First-principles data

| compound | space group | functional | isochoric heat capacity (50 K) [J/(mol K)] | isochoric heat capacity (100 K) [J/(mol K)] | isochoric heat capacity (200 K) [J/(mol K)] | isochoric heat capacity (298 K) [J/(mol K)] | isochoric heat capacity (600 K) [J/(mol K)] | isochoric heat capacity (1000 K) [J/(mol K)] |
|---|---|---|---|---|---|---|---|---|
| Sr2CaTe3 | Immm | r2SCAN+rVV10 | 75.6 | 121.8 | 141.6 | 145.8 | 148.8 | 149.4 |
| CH4LiO3P | P21/c | r2SCAN+rVV10 | 22 | 48 | 89 | 118 | 173 | 205 |
| Sr2V3O9 | Cc | r2SCAN+U | 52 | 125 | 214 | 262 | 318 | 337 |
| NaCl-type manganese mononitride (MnN) | - | DFT (r2SCAN) | 3.0 | 14.4 | 32.4 | 40.4 | 47.2 | 48.8 |
| ZnMn2SnO6 | R3 | r2SCAN+U | 24 | 73 | 152 | 193 | 233 | 243 |
| chalcopyrite silver aluminium sulfide (AgAlS2) | - | DFT (r2SCAN) | 28.0 | 50.4 | 76.8 | 87.6 | 96.4 | 98.4 |
| Hg2CdS3 | Cc | r2SCAN+rVV10 | 62.4 | 96.6 | 130.2 | 139.8 | 147.0 | 148.8 |
| ZnAu2F8 | P21/c | DFT (r2SCAN) | 65 | 128 | 197 | 229 | 261 | 270 |
| BiB2O4(OH) | P31 | DFT (r2SCAN) | 22.5 | 47.7 | 89.1 | 122.4 | 179.1 | 201.6 |
| CaFeOSe | Cmc21 | DFT (r2SCAN) | 23.6 | 52.8 | 78.0 | 88.0 | 96.4 | 98.4 |
| SrB4S7 | Pmn21 | DFT (r2SCAN) | 34 | 90 | 172 | 221 | 274 | 289 |
| Hg3OCl4 | P213 | DFT (r2SCAN) | 99.2 | 142.4 | 172.8 | 184.8 | 195.2 | 197.6 |